| formula | space group | theory | result |
|---|---|---|---|
| Sc2Ru3Si5 | Ibam | r2SCAN meta-GGA | energy above hull (E_hull) 32 meV/atom; cohesive energy (E_coh) 5.84 eV/atom; density of states at the Fermi level 0.14 per eV per atom; γ_band 3.3 mJ/(mol K²); ρ_calc 5.79 g/cm^3 |
| La2Pt4ZnSb3 | P-4m2 | r2SCAN meta-GGA | energy above hull (E_hull) 33 meV/atom; cohesive energy (E_coh) 4.96 eV/atom; density of states at the Fermi level 0.43 per eV per atom; γ_band 10.2 mJ/(mol K²); ρ_calc 11.27 g/cm^3; formation energy per atom including spin-orbit coupling -0.966 eV/atom |